Crystal	Symmetry	System	Functional	Remark	Result
Al1 Pd2	#62	-	PET-OMAD-S (machine-learned potential)	-	volume 14.1 Å³ per atom
thortveitite (Sc2Si2O7)	-	-	DFT-r2SCAN	-	Raman shift Δν̃ of the most intense peak 422 cm-1; integrated intensity of the strongest Raman line as a percentage of the total 18; differential Raman cross section per unit volume of the strongest line 31 ×10⁻⁹ per cm per sr; Raman scattering efficiency integrated over the whole spectrum 170 ×10⁻⁹ per cm per sr; orientationally averaged clamped-ion permittivity 3.33
Ag4 O1 S1 Sn2 Te6 Zn2	#8	-	DFT-r2SCAN	-	ρ 5.950 g/cc; mean nearest-neighbour (NN) spacing 2.442 Å; length of lattice vector a 12.59 Å; cell length b 8.592 Å; unit cell dimension c 8.328 Å; β (conventional cell) 90.28 deg
Cu1 Ga5	#140	neutral gallium-site vacancy (10-fold site), 24-atom host supercell	DFT-PBEsol	doubtful	D(E) averaged from about 0.4 eV below to about 0.4 eV above EF 0.289 states/eV per atom
Ga4 Y3 Zn4	#71	-	DFT-r2SCAN	-	ε2^inter(3 eV) 20; ε2^inter(5 eV) 7.9
Al1 Ir2 La1 Nb1	#119	-	DFT-r2SCAN	-	bare intraband plasma frequency ħω_p 3.38 eV; minimum Drude plasma frequency over polarization directions 2.89 eV; lowest plasmon energy 14.88 eV; αs (opaque sample) 45 %; luminous transmittance T_lum for a 10 nm thin film 26 %; hyperbolic spectral bandwidth Δ(ħω) 0.00 eV
Hf1 O4 Zr1	#7	tantalum-fluorine pair (Ta_Hf–F_O), alloy with ordered site occupancy	DFT-HSE06	-	pairing energy (EF at midgap, energy cost of separating the pair) -0.25 eV
Ga2Te2ClBr	Cm	on the lattice of Al2Te2ClBr	r2SCAN+D3(BJ)	-	harmonic mean of the directional hole effective masses 0.401 m₀